With HSE06 + spin-orbit coupling, we obtain for Al0.375Ga0.625As0.9375P0.0625/AlAs on GaAs(001) a CBM of AlAs relative to Al0.375Ga0.625As0.9375P0.0625 of -0.234 eV, a VBM of Al0.375Ga0.625As0.9375P0.0625 relative to AlAs of 0.347 eV, a calculated bandgap of Al0.375Ga0.625As0.9375P0.0625 of 1.858 eV and a calculated bandgap of AlAs of 1.971 eV.

With HSE06 + spin-orbit coupling, we obtain for In0.125Ga0.875As/In0.25Ga0.75As on GaAs(001) a CBM of In0.25Ga0.75As relative to In0.125Ga0.875As of -0.092 eV, a VBM of In0.125Ga0.875As relative to In0.25Ga0.75As of -0.048 eV, a calculated bandgap of In0.125Ga0.875As of 1.089 eV and a calculated bandgap of In0.25Ga0.75As of 0.950 eV.

With a dielectric-dependent hybrid + spin-orbit coupling, we obtain for the β-(AlxGa1−x)2O3 (x = 0.625)–β-AlInxGa1−xO3 (x = 0.25) heterointerface on a (−201) β-AlIn0.25Ga0.75O3 substrate a CBM of β-AlIn0.25Ga0.75O3 relative to β-Al1.25Ga0.75O3 of -0.388 eV, a calculated bandgap of β-Al1.25Ga0.75O3 of 6.416 eV and a calculated bandgap of β-AlIn0.25Ga0.75O3 of 5.769 eV.

With a dielectric-dependent hybrid + spin-orbit coupling, we obtain for the KTaO3–AgNbO3 heterointerface on a (001) SrTiO3 substrate (remark: this method failed a lab check: barrier for electrons) a CBM of AgNbO3 relative to KTaO3 of -0.572 eV.